Simulation summary

- Fr2NaVF6 in C2/m: r2SCAN+U magnetic moment per atom 0.2 μB per atom
- In2Si2O7 in P21/c: r2SCAN meta-GGA magnetic moment per atom 0.0 μB per atom
- Zr5Te6 in P-3m1: r2SCAN+rVV10 magnetic moment per atom 0.0 μB per atom
- Be5TiN4 in Pbcm: r2SCAN meta-GGA magnetic moment per atom 0.0 μB per atom